Computed values

## Y2GaAl in P4/mmm
DFT-LDA results
volume of the unit cell: 86.20 Å³
number of formula units Z: 1

## orthorhombic rubidium metaarsenite in Pbcm, #57
DFT (PBE) results
volume of the unit cell: 346.9 Å³
number of atoms in the cell: 16
volume per atom: 21.68 Å³

## cubic cadmium fluoride
B3LYP results
volume of the unit cell (12 atoms): 162.8 Å³
volume per atom: 13.57 Å³

## monoclinic Hg4STeSe2 in Cm, #8
r2SCAN meta-GGA results
volume of the unit cell: 480.4 Å³
number of formula units Z: 2

## bct tin in I4/mmm, #139
r2SCAN-L results
volume of the unit cell (2 atoms): 55.40 Å³

## triclinic Ni16Pt16Ge6Si24BAs in P1, #1
r2SCAN meta-GGA results
volume of the unit cell (64 atoms): 880.6 Å³
volume per atom: 13.76 Å³

## ZnIn5Sn2O12 in I212121
r2SCAN meta-GGA results
volume of the unit cell (80 atoms): 1031 Å³
volume per atom: 12.89 Å³

## Mg2Ga6N in Fm-3m
HSE06 hybrid DFT results
volume of the unit cell: 654.7 Å³
number of formula units Z: 4